DFT results

Within r²SCAN, from the Fermi surface, rhombohedral Ni$_{3}$HgSnS$_{2}$ (R$\bar{3}$m) is found to have an average unscreened plasma frequency of 2.09 eV.
Within r²SCAN+rVV10, from the Fermi surface, hexagonal NdNiSb (P6$_{3}$/mmc) is found to have an average unscreened plasma frequency of 2.76 eV.
orthorhombic PaUCo$_{2}$ (P222$_{1}$) was studied in r²SCAN, from the Fermi surface, where its average unscreened plasma frequency equals 2.41 eV.
Within r²SCAN+rVV10, from the Fermi surface, rhombohedral SrCu$_{2}$Ga (R$\bar{3}$m) is found to have an average unscreened plasma frequency of 5.81 eV.
Within r²SCAN+rVV10, from the Fermi surface, rhombohedral Li$_{5}$Al$_{6}$H$_{4}$ (R$\bar{3}$m) is found to have an average unscreened plasma frequency of 5.68 eV.
Within r²SCAN+rVV10, from the Fermi surface, orthorhombic Sr$_{3}$GeN (Cmcm) is found to have an average unscreened plasma frequency of 2.44 eV.
tetragonal PdSeBr (P4$_{2}$/mmc) was studied in r²SCAN+rVV10, from the Fermi surface, where its average unscreened plasma frequency equals 4.38 eV.
Within r²SCAN+rVV10, from the Fermi surface, rhombohedral PtIrTe$_{3}$ (R$\bar{3}$m) is found to have an average unscreened plasma frequency of 4.52 eV.
RaBaCu4As4 (Cmmm) was studied in r²SCAN, from the Fermi surface, where its average unscreened plasma frequency equals 4.18 eV.